DFT results

According to r2SCAN with the gap of HSE06, with independent particles, MgB9N (space group R-3m) has a highest principal refractive index n_max (1310 nm) of 2.71.